First-principles data

1. Hg₃MnBr₈ [R-3m, #166]: r2SCAN+U+rVV10 principal EFG component Vzz at the Mn site 0.094 ×10²¹ V/m², Mn-site field-gradient asymmetry parameter 0.02, Mn quadrupolar coupling magnitude 0.753 MHz, highest Mn NQR frequency 0.226 MHz
2. K2Ni(H2P2O7)2·2H2O [P-1]: r2SCAN+U C45 0.0 GPa, C46 0.4 GPa, C56 1.9 GPa
3. CaScSeS [R3m, #160]: DFT (PBEsol) cell volume per atom 20.6 Å^3/atom
4. 3C-SiC [F-43m, #216], P–N defect pair (PSi–NC): HSE06 hybrid DFT net magnetic moment of the defect with charge +2 0 Bohr magnetons, net magnetic moment of the defect with charge 0 0 Bohr magnetons
5. LuAlSi₂O₇ [C2, #5]: MACE-MPA-0 (machine-learned potential) E_f -3.22 eV atom⁻¹
6. ZrNb₃Ru₄ [Pmmm, #47]: r2SCAN meta-GGA L* 79, CIELAB red-green coordinate a* -1, b* coordinate in CIELAB colour space -4, C* value in CIELAB color space 4
7. ZnAlNOF₆ [Ima2, #46]: HSE06+D3 cell volume per atom 12.6 Å^3/atom
8. diamond cubic Si [Fd-3m], Sn on Si's site next to interstitial Ni: r2SCAN meta-GGA (remark: Sn_Si–Ni_i(0) is lower with its parts further apart) pair binding energy for (Sn_Si–Niᵢ)⁰ formed from Sn_Si⁰ + Niᵢ⁰ (positive if bound) -0.13 eV
9. Nb₂MoCr [Imma, #74]: r2SCAN meta-GGA L* 82, CIELAB red-green coordinate a* 0.00, b* coordinate in CIELAB colour space 0.00, C* value in CIELAB color space 0.00
10. SrNi₂Si₂ [Fddd, #70]: r2SCAN meta-GGA small-sphere absorption in water over the 400–700 nm range 29 μm²/μm³, small-sphere absorption in water over the 700–1350 nm range 6.8 μm²/μm³
11. hexagonal Gd(OH)₃: Meep, on r2SCAN with the gap of HSE06 wire-grid polarisation extinction ratio for 193 nm light 4.7 dB, transmission of the wire grid at 193 nm 73 %
12. Sr₂Y₂AgAuSe₂Te₄ [Amm2, #38]: DFT (PBEsol) E_f -1.31 eV atom⁻¹
13. LiGdW₂O₈ [P-1, #2]: r2SCAN meta-GGA E_hull 0.0 meV atom⁻¹, E_coh per atom 6.41 eV atom⁻¹, calculated density 7.27 g/cm^3, SOC-corrected formation energy -2.712 eV atom⁻¹
14. Sr₃Cr₂O₈ [C2, #5]: HSE06 hybrid DFT (remark: doubtful: it includes the strain energy of another functional's geometry) E_f -2.43 eV atom⁻¹
15. MnGeTeO6 [P-31c]: r2SCAN+U conduction-band effective mass 0.38 m₀
16. ScCoNiIn [F-43m, #216]: r2SCAN meta-GGA reflectance trough wavelength 660 nm, dip reflectivity R_dip 50 %
17. LaAuOSe [Cmme, #67], (0 2 3) face, Se-terminated, with La beneath: r2SCAN meta-GGA outward relaxation of surface Se atoms relative to the slab center 0.84 Å
18. ordered GaSb₀.₇₅As₀.₂₅ [I-42m, #121], As antisite on the Ga site (AsGa), in the growth that favours it most: r2SCAN+rVV10 with HSE06 band edges (remark: further charges may be stable) E_f(q = +2, EF = E_VBM) 1.46 eV, E_f(q = +1, EF = E_VBM) 1.50 eV, E_f(q = 0, EF = E_VBM) 1.91 eV
19. FeZrCl6 [C2/c]: r2SCAN+U+rVV10 shifted to the HSE06 gap zero-frequency electronic refractive index 1.93, clamped-ion dielectric permittivity ε(∞) 3.74, refractive index at a wavelength of 589 nm 2.00, long-wavelength birefringence 0.043, birefringence at a wavelength of 589 nm 0.052, reciprocal dispersive power 20
20. Rb2CuFe(CN)6 [I4/mmm]: r2SCAN meta-GGA Rb 4p orbital occupancy per atom 6.0, rubidium 4p band centre (filled states only, valence band top at zero) -10.66 eV, Cu 3d orbital occupancy per atom 9.2, copper 3d band centre (filled states only, valence band top at zero) -2.53 eV, Fe 3d orbital occupancy per atom 6.8, iron 3d band centre (filled states only, valence band top at zero) -1.50 eV
21. Cs₂LiCu₃F₁₂ [R-3m, #166]: r2SCAN meta-GGA valence-band separation Ev1 − Ev2 within the VBM spin channel 0.01 eV
22. Ti₂Fe [Cmcm, #63]: MACE-MPA-0 (machine-learned potential) minimum optical phonon frequency ω_min at the Γ point (imaginary modes negative) 145.1 cm⁻¹
23. Ag₂HgGeSeS₃ [Cm, #8], holes: HSE06 + SOC maximum power factor divided by relaxation time at 300 K 18 ×10¹⁰ W/(m K² s), maximum power factor divided by relaxation time at 600 K 41 ×10¹⁰ W/(m K² s), maximum power factor divided by relaxation time at 900 K 57 ×10¹⁰ W/(m K² s)
24. BaRh₅Sb₂ [Immm, #71]: r2SCAN meta-GGA D(EF) with spin-orbit interaction 0.61 per eV per atom